Task: estimate the DFT-PBEsol result for Au2Ga2P2SbAs (space group P2).
Answer: unit cell volume (8 atoms) 179.9 Å³

Q: What does PET-OMat-S (machine-learned potential) give for Ba2Ge6Te7Se (space group Cm)?
A: The unit-cell volume is 1044 Å³, the number of formula units Z is 2 and the volume per atom is 32.63 Å³.

Q: What does WC give for AlLuP2 (space group P3m1)?
A: The unit cell volume (4 atoms) is 97.52 Å³.

Q: What does DFT-PBEsol give for LT-PtTiGe?
A: The unit-cell volume (Z = 4) is 207.3 Å³.

Q: What does PET-OMat-S (machine-learned potential) give for Ni3Mg2Si (space group R-3m)?
A: The volume of the unit cell (hexagonal axes, 18 atoms) is 238.4 Å³.

Task: estimate the DFT-r2SCAN result for GaZn2La8 (space group C2/m).
Answer: volume of the unit cell (22 atoms) 689.5 Å³

Q: What does DFT-r2SCAN give for RhFe4Mo (space group F-43m) (remark: doubtful)?
A: The unit cell volume (Z = 4) is 302.5 Å³.

Task: estimate the DFT-PBE result for Ga2NiMn2Lu (space group P-62m).
Answer: unit cell volume (Z = 3) 286.7 Å³